First-principles data

AuAlSi2 in P3m1, No. 156 by r²SCAN → total magnetic moment per atom 0.00 μB per atom